Within r²SCAN+rVV10, BiTeSe (C2/m) is found to have an electron band mass of 0.14 m0. Within r²SCAN, Gd$_{3}$Sb$_{5}$O$_{12}$ (I-43m) is found to have an electron band mass of 3.90 m0. GaCsTe$_{2}$ (C2/c) was studied in r²SCAN+rVV10, where its electron band mass equals 0.46 m0. HfNa$_{2}$Si$_{2}$O$_{7}$ (P-1) was studied in r²SCAN, where its electron band mass equals 0.51 m0.